DFT results

compound  space group  system  theory  result
Sr-Au-Sn compound Sr4Au7Sn9  P-4m2  -  r2SCAN  dNN(Au–Sn) 2.66 Å; dNN(Sn–Sn) 2.89 Å; dNN(Sr–Au) 3.58 Å; dNN(Sr–Sn) 3.58 Å
lithium oxide (Li2O)  Fm-3m  copper interstitial  r2SCAN with HSE06 band edges  trap level Et − Ev (+2/+1) 1.39 eV; trap depth Ec − Et (+2/+1) 5.26 eV; trap level Et − Ev (0/-1) 6.06 eV; trap depth Ec − Et (0/-1) 0.60 eV
film of orthorhombic Ir2Si(001) on cubic BAs(110)  -  -  r2SCAN+rVV10  minimum distance across the interface d_min 2.09 Å; dipole potential step across the interface -0.0191 eV
film of hexagonal PbI2(0001) [4H polytype] on trigonal BaMg2Sb2(0001)  -  -  r2SCAN+rVV10  interface separation energy 0.296 J m⁻²; minimum distance across the interface d_min 3.07 Å; dipole potential step across the interface -0.206 eV
ZnBeGe2N4  I-4  zinc monovacancy, in equilibrium with the phases into which the crystal would decompose  r2SCAN with HSE06 band edges  formation energy in the +2 charge state with the Fermi level at the valence band maximum 4.53 eV; formation energy in the -1 charge state with the Fermi level at the valence band maximum 6.42 eV; formation energy in the -2 charge state with the Fermi level at the valence band maximum 8.18 eV
Ca3NiMnO6  R-3c  -  r2SCAN+U  mean Bader charge on calcium atoms 1.58 e; mean Bader charge on nickel atoms 1.23 e; mean Bader charge on manganese atoms 1.94 e; mean Bader charge on oxygen atoms -1.32 e
lanthanum gold aluminum germanide La2Au4AlGe3  P-4m2  -  r2SCAN  modulus of rigidity (G) 39.8 GPa; E-modulus 106 GPa; Poisson's ratio ν 0.33; theoretical density 10.4 g/cm3; bulk modulus −V(∂P/∂V) 101 GPa; Ranganathan–Ostoja-Starzewski anisotropy index 0.50
P63/mmc MoSe2(0001) on Pnma LaRhO3(110)  -  -  r2SCAN+rVV10 with HSE06 band edges  valence band lineup (film measured from the substrate) -0.02 eV; conduction band lineup (film measured from the substrate) -0.77 eV